At the r²SCAN level, SrGa2(SeO3)4 [P-1] shows a C44 of 35.8 GPa, a C55 of 37.0 GPa, a C66 of 34.5 GPa, a C14 of -5.2 GPa, a C15 of 2.7 GPa and a C16 of 10.8 GPa.
At the r2SCAN+rVV10 level, PdPtSe4 [P2/m] shows a C46 of -17.5 GPa.
At the r2SCAN+rVV10 level, C18H32CuN2O8P2 [P-1] shows a C11 of 31.7 GPa, a C12 of 15.0 GPa, a C13 of 27.6 GPa, a C22 of 35.2 GPa, a C23 of 10.4 GPa and a C33 of 64.6 GPa.
According to r2SCAN+rVV10, CuOF2 [C2/m] has a C44 of 6.0 GPa, a C55 of 14.9 GPa, a C66 of 20.1 GPa, a C15 of -4.6 GPa, a C25 of 1.5 GPa and a C35 of -4.7 GPa.
At the r²SCAN level, La2RhIrGa4 [Amm2] (remark: elastically unstable) shows a C44 of -1.0 GPa, a C55 of 38.1 GPa and a C66 of 67.3 GPa.
At the r²SCAN level, IrZn5 [Cmmm] shows a C11 of 187 GPa, a C12 of 98.1 GPa, a C13 of 117 GPa, a C22 of 169 GPa, a C23 of 122 GPa and a C33 of 165 GPa.
According to r2SCAN+rVV10, PdSeO3 [P21/m] has a C11 of 51.1 GPa, a C12 of 15.4 GPa, a C13 of 18.1 GPa, a C22 of 62.3 GPa, a C23 of 29.0 GPa and a C33 of 52.5 GPa.
According to r2SCAN+rVV10, GeAs2Te4 [Pnma] has a C11 of 45.1 GPa, a C12 of 24.0 GPa, a C13 of 12.0 GPa, a C22 of 86.0 GPa, a C23 of 7.6 GPa and a C33 of 37.1 GPa.
At the r²SCAN level, SmRhBi [Pnma] shows a C11 of 141 GPa, a C12 of 59.2 GPa, a C13 of 66.1 GPa, a C22 of 156 GPa, a C23 of 120 GPa and a C33 of 160 GPa.
According to r²SCAN, YCo2B6 [Immm] has a C11 of 462 GPa, a C12 of 161 GPa, a C13 of 84.0 GPa, a C22 of 342 GPa, a C23 of 183 GPa and a C33 of 513 GPa.
According to r²SCAN, Cu2Ti5S10 [P-1] has a C45 of 3.4 GPa, a C46 of 4.4 GPa and a C56 of 18.2 GPa.
At the r²SCAN level, KCN [Cc] shows a C11 of 23.1 GPa, a C12 of 11.0 GPa, a C13 of 10.3 GPa, a C22 of 23.8 GPa, a C23 of 20.8 GPa and a C33 of 21.4 GPa.
According to r²SCAN, Y2Sc2CBi2 [I4/mmm] has a C11 of 154 GPa, a C12 of 42.9 GPa, a C13 of 31.7 GPa, a C33 of 154 GPa, a C44 of 23.1 GPa and a C66 of 72.5 GPa.
According to r2SCAN+rVV10, Zn3Te2Se [Cc] has a C44 of 23.3 GPa, a C55 of 23.1 GPa, a C66 of 29.9 GPa, a C15 of 9.2 GPa, a C25 of -9.1 GPa and a C35 of 0.0 GPa.
At the r²SCAN level, Ag2Cr2SiS6 [C2/m] shows a C11 of 141 GPa, a C12 of 34.3 GPa, a C13 of 37.1 GPa, a C22 of 118 GPa, a C23 of 11.0 GPa and a C33 of 162 GPa.
At the r²SCAN level, V6MoGe2 [C2/m] shows a C11 of 317 GPa, a C12 of 138 GPa, a C13 of 162 GPa, a C22 of 296 GPa, a C23 of 151 GPa and a C33 of 296 GPa.